DFT results

La2Hf2O7(110) with a Si(110) overlayer
functional: r2SCAN+rVV10
work per unit area to separate the interface into two free surfaces: 1.34 J m⁻²
minimum distance across the interface d_min: 1.72 Å
interfacial dipole energy: 2.06 eV

YZnF6 (space group Fm-3m)
functional: DFT-r2SCAN
nearest-neighbour bond length d(Zn–F): 1.92 Å
nearest-neighbour bond length d(Y–F): 2.16 Å

KCdP (space group P63/mmc)
functional: PBEsol+D3(BJ)
lowest ω_opt(Γ) (< 0 if imaginary): 53.80 1/cm

cubic H4Si (space group No. 217), ε_biax = -1.6% in the (111) plane
functional: revPBE0
theoretical minimum direct band gap: 9.191 eV

tetragonal barium zirconium oxide (Ba4Zr3O10) (space group No. 139)
functional: MACE-MPA-0 (machine-learned potential)
average volume per atom: 16 Å3/atom

monoclinic silver scandium vanadium oxide (AgScV2O7) (space group No. 5)
functional: DFT-r2SCAN
nearest-neighbour bond length d(V–O): 1.68 Å
nearest-neighbour bond length d(Sc–O): 2.08 Å
nearest-neighbour bond length d(Ag–O): 2.33 Å

α-AuSe
functional: r2SCAN + spin-orbit coupling
remark: The undoped crystal's own electrons and holes change the coefficient by 10 μV/K or more up to 10²¹ per cm³ at 300 K, up to 10²¹ at 600 K and up to 10²¹ at 900 K, and the second set's often at heavier doping and lower temperature too. Those values, of which some even have their sign reversed, hang on the overlap, and on giving electrons and holes the same relaxation time. r2SCAN can close a real gap. HSE06 gives these bands no gap
σ/τ at zero doping and T = 300 K: 62 ×10¹⁸ per Ω m s
σ/τ at zero doping and T = 600 K: 63 ×10¹⁸ per Ω m s
σ/τ at zero doping and T = 900 K: 66 ×10¹⁸ per Ω m s

trigonal Mo3SSe7V (space group No. 156)
functional: rVV10
ρ_calc: 6.122 g/cm^3
mean nearest-neighbor separation: 2.536 Å
cell length a: 3.342 Å
unit-cell edge length c: 25.90 Å
average distance from the V site to its 6 nearest neighbors: 2.517 Å

Mg2Pt3CuSi4 (space group P-4m2)
functional: DFT-r2SCAN
real part of the dielectric function at 633 nm: -10
dielectric loss factor ε″ at 633 nm wavelength: 10

orthorhombic CdCs2GeTe4 (space group No. 70), (013)-oriented surface
functional: r2SCAN+rVV10
surface energy: 0.2 J m⁻²

orthorhombic La-Ir-Zn compound La3Ir2Zn3 (space group No. 63)
functional: DFT-r2SCAN
average partial charge on lanthanum by Bader partitioning: 1.37 e
average partial charge on iridium by Bader partitioning: -1.59 e
average partial charge on zinc by Bader partitioning: -0.31 e

rhombohedral magnesium indium chromium sulfide (Mg2InCr3S8) (space group No. 166)
functional: DFT-r2SCAN
rms displacement of Mg along c at 298 K: 0.096 Å
r.m.s. amplitude of thermal vibration of Mg transverse to the c-axis at T = 298 K: 0.093 Å
rms displacement of In along c at 298 K: 0.080 Å
r.m.s. amplitude of thermal vibration of In transverse to the c-axis at T = 298 K: 0.100 Å
rms displacement of Cr along c at 298 K: 0.080 Å
r.m.s. amplitude of thermal vibration of Cr transverse to the c-axis at T = 298 K: 0.078 Å